Simulation summary

At the r²SCAN level, CrV4S8 in P6_3/mmc shows a constant-volume heat capacity at 50 K of 27 J/(mol K), a constant-volume heat capacity at 100 K of 109 J/(mol K), a constant-volume heat capacity at 200 K of 229 J/(mol K), a constant-volume heat capacity at 298 K of 276 J/(mol K), a constant-volume heat capacity at 600 K of 311 J/(mol K) and a constant-volume heat capacity at 1000 K of 320 J/(mol K).
According to r²SCAN, Ba2Mg3H10 in C2/m has a constant-volume heat capacity at 50 K of 40 J/(mol K), a constant-volume heat capacity at 100 K of 81 J/(mol K), a constant-volume heat capacity at 200 K of 136 J/(mol K), a constant-volume heat capacity at 298 K of 189 J/(mol K), a constant-volume heat capacity at 600 K of 292 J/(mol K) and a constant-volume heat capacity at 1000 K of 339 J/(mol K).
At the PBEsol level, Ti3Cu in P4/mmm shows a lowest Γ-point phonon frequency excluding acoustic modes (imaginary reported as negative) of 142.1 1/cm, an isotropically averaged linear thermal expansion coefficient (TEC) at 300 K of 9.777 ppm/K, a Grüneisen coefficient at a temperature of 300 K of 1.438, a heat capacity at constant pressure (300 K) of 96.88 J/(mol K) and a standard entropy at 298.15 K of 125.40 J/(mol K).
According to r2SCAN+U, LuCrO4 in I4_122 has a constant-volume heat capacity at 50 K of 19.2 J/(mol K), a constant-volume heat capacity at 100 K of 52.8 J/(mol K), a constant-volume heat capacity at 200 K of 92.4 J/(mol K), a constant-volume heat capacity at 298 K of 112.8 J/(mol K), a constant-volume heat capacity at 600 K of 136.8 J/(mol K) and a constant-volume heat capacity at 1000 K of 144.6 J/(mol K).
According to harmonic phonons (r2SCAN+U, with PBEsol+U's Born charges), DyFeO3 in Pnma has an upper limit over lower limit of the lowest-frequency gap in the r2SCAN+U phonon spectrum (set to 1 without a gap) of 1.06, a zero-point energy (r2SCAN+U) of 61.4 meV per atom, a lattice vibrational entropy at 298 K from r²SCAN+U harmonic phonons of 101.5 J/(mol K) and a phonon heat capacity at 298 K in the harmonic approximation (r2SCAN+U) of 99.0 J/(mol K).
According to r²SCAN, Zr4RhZn in P4/mmm has a hull distance of 0.0 meV per atom, a cohesive energy per atom of 5.36 eV atom⁻¹, a total density of states (TDOS) at EF of 0.67 per eV per atom, an unenhanced Sommerfeld coefficient γ of 9.42 mJ/(mol K²) and a density ρ of 7.45 g/cm^3.
At the r²SCAN level, Ti4AlCO2 in P6_3/mmc shows a hull distance of 59 meV per atom, a cohesive energy per atom of 6.21 eV atom⁻¹, a total density of states (TDOS) at EF of 0.54 per eV per atom, an unenhanced Sommerfeld coefficient γ of 10.24 mJ/(mol K²) and a density ρ of 4.75 g/cm^3.
At the r²SCAN level, SrNi3As2 in C2/m shows a hull distance of 47 meV per atom, a cohesive energy per atom of 4.17 eV atom⁻¹, a total density of states (TDOS) at EF of 0.75 per eV per atom, an unenhanced Sommerfeld coefficient γ of 10.56 mJ/(mol K²) and a density ρ of 6.91 g/cm^3.
At the r²SCAN level, Na5Nd4Si4O16F in I-4 shows a vibrational entropy at 50 K of 48 J/(mol K), a vibrational entropy at 100 K of 177 J/(mol K), a vibrational entropy at 200 K of 435 J/(mol K), a vibrational entropy at 298 K of 639 J/(mol K), a vibrational entropy at 600 K of 1077 J/(mol K) and a vibrational entropy at 1000 K of 1437 J/(mol K).
At the r²SCAN level, TiIrPdAl in I-4m2 shows a hull distance of 27 meV per atom, a cohesive energy per atom of 5.79 eV atom⁻¹, a total density of states (TDOS) at EF of 0.29 per eV per atom, an unenhanced Sommerfeld coefficient γ of 2.76 mJ/(mol K²), a density ρ of 10.69 g/cm^3 and a ΔHf (incl. SOC) of -0.907 eV atom⁻¹.
According to r2SCAN+rVV10, Cs6TaP4 in P6_3mc has a hull distance of 24 meV per atom, a cohesive energy per atom of 3.06 eV atom⁻¹, a total density of states (TDOS) at EF of 0.67 per eV per atom, an unenhanced Sommerfeld coefficient γ of 17.3 mJ/(mol K²), a density ρ of 4.18 g/cm^3 and a ΔHf (incl. SOC) of -0.592 eV atom⁻¹.
According to r²SCAN, La3InGa2 in P4/mmm has a hull distance of 56 meV per atom, a cohesive energy per atom of 3.94 eV atom⁻¹, a total density of states (TDOS) at EF of 0.44 per eV per atom, an unenhanced Sommerfeld coefficient γ of 6.24 mJ/(mol K²) and a density ρ of 6.59 g/cm^3.